Calculated properties

crystal	space group	method	result
pyrochlore-type Zr2Am2O7	-	r2SCAN meta-GGA	sizes of spin moments (with spin-orbit coupling, Am) 5.25 μB; net spin moment (with spin-orbit coupling) 11.70 μB per formula unit
triclinic UK2Cl6	P-1	r²SCAN+U	sizes of spin moments (with spin-orbit coupling, U) 1.77 μB; net spin moment (with spin-orbit coupling) 1.90 μB per formula unit
orthorhombic VAmS3	Pnma	r2SCAN meta-GGA	sizes of spin moments (with spin-orbit coupling, Am) 5.88 μB; sizes of spin moments (with spin-orbit coupling, V) 1.59 μB; net spin moment (with spin-orbit coupling) 7.85 μB per formula unit
cubic NpCaF6	Fm-3m	r2SCAN meta-GGA	sizes of spin moments (with spin-orbit coupling, Np) 2.45 μB; net spin moment (with spin-orbit coupling) 2.88 μB per formula unit
CsCrGeTe3	P21/m	r²SCAN+rVV10	sizes of spin moments (with spin-orbit coupling, Cr) 3.17 μB; net spin moment (with spin-orbit coupling) 3.01 μB per formula unit
monoclinic NpPdCsTe3	P2_1/m	r²SCAN+rVV10	sizes of spin moments (with spin-orbit coupling, Np) 3.34 μB
OsI2Cl8	C2/m	r²SCAN+rVV10	sizes of spin moments (with spin-orbit coupling, Os) 1.44 μB
cubic TiNpK2O6	Fm-3m	r2SCAN meta-GGA	sizes of spin moments (with spin-orbit coupling, Np) 0.94 μB
monoclinic NpFr3Cl6	C2/m	r²SCAN+rVV10	sizes of spin moments (with spin-orbit coupling, Np) 3.55 μB; net spin moment (with spin-orbit coupling) 3.88 μB per formula unit
orthorhombic Pu2ZnCuO8	Cmmm	r2SCAN meta-GGA	sizes of spin moments (with spin-orbit coupling, Cu) 0.66 μB; sizes of spin moments (with spin-orbit coupling, Pu) 1.74 μB; sizes of spin moments (with spin-orbit coupling, O) 0.12 μB; net spin moment (with spin-orbit coupling) 2.77 μB per formula unit
SrAuCrTe3	P21/m	r²SCAN+rVV10	sizes of spin moments (with spin-orbit coupling, Cr) 3.25 μB
monoclinic Pt4Pd5Co2	P2/m	r2SCAN meta-GGA	sizes of spin moments (with spin-orbit coupling, Co) 2.29 μB; sizes of spin moments (with spin-orbit coupling, Pd) 0.26 μB; sizes of spin moments (with spin-orbit coupling, Pt) 0.40 μB; net spin moment (with spin-orbit coupling) 7.20 μB per formula unit
trigonal Np2LaRb3O9	P-3m1	r²SCAN+U	sizes of spin moments (with spin-orbit coupling, Np) 1.00 μB
hexagonal PbCdEu	P6_3mc	r2SCAN meta-GGA	sizes of spin moments (with spin-orbit coupling, Eu) 6.88 μB; net spin moment (with spin-orbit coupling) 7.00 μB per formula unit
TlCeP2S7	P21/c	r²SCAN+rVV10	sizes of spin moments (with spin-orbit coupling, Ce) 0.97 μB; net spin moment (with spin-orbit coupling) 0.99 μB per formula unit
tetragonal Pt5ZrMg4	P4/mmm	r2SCAN meta-GGA	sizes of spin moments (with spin-orbit coupling, Zr) 0.23 μB